First-principles data

| Formula | Space group | Method | Result |
|---|---|---|---|
| wolframite InTaO₄ | - | PBE0 | unit cell volume 144.7 Å³; number of atoms in the cell 12 |
| rhombohedral CuInTe₂ | R3m | MACE-MPA-0 (machine-learned potential) | unit cell volume (hexagonal axes) 374.0 Å³; number of formula units Z 3; volume per atom 31.17 Å³ |
| TaW4Al6 | Amm2 | EAM (force field) | unit cell volume (Z = 2) 386.1 Å³ |
| trigonal TiO₂ | P3₂21 | r2SCAN | unit cell volume (9 atoms) 177.1 Å³ |
| monoclinic CaBAs | C2/m | r2SCAN | unit cell volume (Z = 4) 258.2 Å³ |
| monoclinic TiAg₃Au₆ | P2₁/m | r2SCAN | unit cell volume (Z = 2) 346.6 Å³ |
| rock-salt YN | Fm-3m | SCAN | unit cell volume 116.7 Å³; number of atoms in the cell 8 |
| rhombohedral MgPb₂Sn₂S₅ | R3m | r2SCAN | unit cell volume (hexagonal axes) 721.7 Å³; number of formula units Z 3 |